## tetragonal MgZn2S2Se [I-4m2, No. 119]
PBE0 results
unit-cell volume: 261.9 Å³
number of formula units Z: 2

## Ba2SrIn2AsP3 [Cm]
SevenNet-0 (machine-learned potential) results
unit-cell volume (18 atoms): 522.0 Å³

## tetragonal Sn5S2SeTe2 [I4mm, No. 107]
LDA results
unit-cell volume: 547.0 Å³
number of formula units Z: 2

## AsTe3 [P4/mmm]
PET-MAD-S 1.6 (machine-learned potential) results
unit-cell volume (4 atoms): 116.9 Å³

## triclinic Co3Pt6NiPd2 [P-1, No. 2]
GGA-PBEsol results
unit-cell volume: 164.3 Å³
number of atoms in the cell: 12

## trigonal Zr2Sn3S10 [P-3m1, No. 164]
rVV10 results
unit-cell volume (15 atoms): 350.8 Å³

## trigonal sodium bismuth tetrafluoride [P3, No. 143]
rev-vdW-DF2 results
unit-cell volume: 240.5 Å³
number of formula units Z: 3

## ilmenite cadmium metatitanate [R-3, No. 148]
PET-OMAD-S+D3(BJ) (machine-learned potential) results
unit-cell volume (hexagonal axes): 344.9 Å³
number of formula units Z: 6

## ScLuSe3 [R-3c]
GGA-PBEsol results
unit-cell volume (hexagonal axes): 790.9 Å³
number of atoms in the cell: 30

## orthorhombic BaSi2 [Pnma]
HSE results
unit-cell volume (Z = 8): 698.4 Å³
volume per atom: 29.10 Å³

## zinc-blende indium monoantimonide
r2SCAN-L results
unit-cell volume (8 atoms): 285.2 Å³

## monoclinic WCrB8 [C2/m, No. 12]
GGA-PBE results
unit-cell volume (20 atoms): 161.0 Å³

## CaSiH [Cmcm]
r²SCAN results
unit-cell volume (12 atoms): 201.2 Å³

## monoclinic SnWO5 [P21, No. 4]
r2SCAN+rVV10 results
unit-cell volume (28 atoms): 333.5 Å³

## MnCoSi [Pnma]
PET-OMat-S (machine-learned potential) results
unit-cell volume (Z = 4): 143.3 Å³
volume per atom: 11.94 Å³

## rhombohedral RuNiSi4 [R-3m, No. 166]
GGA-PBEsol results
unit-cell volume (hexagonal axes): 251.4 Å³
number of formula units Z: 3
volume per atom: 13.97 Å³